DFT results

Q: What does r²SCAN+rVV10 shifted to the HSE06 gap give for Be1 Cs1 Te3 Y1 (Cmcm)?
A: The theoretical E_onset − Eg is 0.13 eV, the threshold energy for direct absorption of 10 per micrometer is 3.25 eV, the direct optical absorption coefficient α at λ = 589 nm is 0.55 per μm and the η_max of an ideal 0.5 μm thick solar cell (direct transitions only) is 17.8 %.

Q: What does HSE12s give for MoGeO2 (R-3m) (-2% uniaxial strain along [11-20])?
A: The lowest optical phonon frequency at Γ (imaginary shown as negative) is 84.55 cm-1.

Q: What does r²SCAN give for NbPtZn (Immm)?
A: The unscreened free-electron (Drude) plasma energy is 4.26 eV, the minimum unscreened plasma energy over polarizations is 3.09 eV, the lowest-energy plasmon is 14.77 eV, the −ε′/ε″ (633 nm) is 0.19, the solar absorptance of an opaque sample is 39 % and the daylight transmittance of a 10 nm film is 16 %.

Q: What does r²SCAN+rVV10 give for Cu1 K2 Te4 V1 (Fddd)?
A: The occupation n_3p per K atom is 6.0, the K 3p-band center vs. VBM (occupied states) is -14.17 eV, the occupation n_3d per Cu atom is 9.8, the Cu 3d-band center vs. VBM (occupied states) is -2.48 eV, the occupation n_3d per V atom is 3.9 and the V 3d-band center vs. VBM (occupied states) is -1.90 eV.